CuPt4Ni4 in I4/mmm | MACE-MPA-0 (machine-learned potential) | volume of the unit cell (Z = 2): 240.5 Å³
magnesium metastannate (MgSnO3) in R32 | SevenNet-l3i5 (machine-learned potential) | volume of the unit cell (hexagonal axes): 351.4 Å³ | number of atoms in the cell: 30
Cs2KMoF6 in Fm-3m | HSE | unit cell volume (40 atoms): 798.9 Å³ | volume per atom: 19.97 Å³
C6HCl2N3O6 in C2 | rVV10 | conventional cell volume (36 atoms): 477.1 Å³
AlIn2P2As in P3m1 | MACE-MPA-0 (machine-learned potential) | unit cell volume: 152.7 Å³ | number of formula units Z: 1 | volume per atom: 25.46 Å³
Pd2AuGa8 in C2/m | r²SCAN | unit cell volume: 361.9 Å³ | number of atoms in the cell: 22
PtCaGeSi2 in I4mm | LDA | volume of the unit cell: 178.4 Å³ | number of formula units Z: 2 | volume per atom: 17.84 Å³
ordered ZnS0.5Se0.5 in Ima2 | PBEsol+D3(BJ) | cell volume: 664.0 Å³ | number of atoms in the cell: 32
Ruddlesden–Popper TiLaNaO4 | r2SCAN+rVV10 | unit cell volume (Z = 2): 183.4 Å³
Mg3GeZn3O7 in R3m | SevenNet-0 (machine-learned potential) | conventional cell volume (hexagonal axes, Z = 3): 538.6 Å³
Pt8Zr in I4/mmm | GGA-PBEsol | cell volume: 277.8 Å³ | number of formula units Z: 2
PbSn3Se2Te2 in Fmm2 | B3LYP | unit-cell volume: 1110 Å³ | number of formula units Z: 4 | volume per atom: 34.68 Å³